Computed values

1. orthorhombic Dy3Ag4Sn4 in Immm: r2SCAN meta-GGA (remark: 4f levels left out) energy above hull (E_hull) 9 meV atom⁻¹, density of states at the Fermi level 0.21 per eV per atom, band value of the electronic specific heat coefficient 5.3 mJ/(mol K²), calculated density 9.13 g cm⁻³, E_form (SOC) -0.535 eV per atom
2. MnPdPt2 in P4/mmm: r2SCAN meta-GGA energy above hull (E_hull) 0.0 meV atom⁻¹, E_coh per atom 5.14 eV per atom, density of states at the Fermi level 0.79 per eV per atom, band value of the electronic specific heat coefficient 7.48 mJ/(mol K²), calculated density 15.38 g cm⁻³, E_form (SOC) -0.452 eV per atom
3. rhombohedral Ca2IrGa in R3m: r²SCAN+rVV10 energy above hull (E_hull) 64 meV atom⁻¹, E_coh per atom 4.25 eV per atom, density of states at the Fermi level 0.65 per eV per atom, band value of the electronic specific heat coefficient 6.12 mJ/(mol K²), calculated density 5.06 g cm⁻³, E_form (SOC) -0.474 eV per atom
4. monoclinic NiInHfTe3 in P21/m: r²SCAN+rVV10 energy above hull (E_hull) 143 meV atom⁻¹, E_coh per atom 4.17 eV per atom, density of states at the Fermi level 0.43 per eV per atom, band value of the electronic specific heat coefficient 6.12 mJ/(mol K²), calculated density 7.54 g cm⁻³, E_form (SOC) -0.537 eV per atom
5. tetragonal CrRuIr6 in P4/mmm: r2SCAN meta-GGA energy above hull (E_hull) 19 meV atom⁻¹, E_coh per atom 6.69 eV per atom, density of states at the Fermi level 0.72 per eV per atom, band value of the electronic specific heat coefficient 13.60 mJ/(mol K²), calculated density 19.46 g cm⁻³, E_form (SOC) -0.133 eV per atom
6. Pd9AgZn2 in P4/mmm: r2SCAN meta-GGA energy above hull (E_hull) 27 meV atom⁻¹, E_coh per atom 3.79 eV per atom, density of states at the Fermi level 0.94 per eV per atom, band value of the electronic specific heat coefficient 26.6 mJ/(mol K²), calculated density 11.17 g cm⁻³
7. tetragonal Cr2FeNi9 in P4/mmm: r2SCAN meta-GGA energy above hull (E_hull) 21 meV atom⁻¹, E_coh per atom 4.48 eV per atom, density of states at the Fermi level 0.96 per eV per atom, band value of the electronic specific heat coefficient 27.1 mJ/(mol K²), calculated density 8.67 g cm⁻³
8. Nb2Mn4Al3C3 in C2/c: r2SCAN meta-GGA energy above hull (E_hull) 52 meV atom⁻¹, E_coh per atom 5.29 eV per atom, density of states at the Fermi level 0.42 per eV per atom, band value of the electronic specific heat coefficient 11.9 mJ/(mol K²), calculated density 6.02 g cm⁻³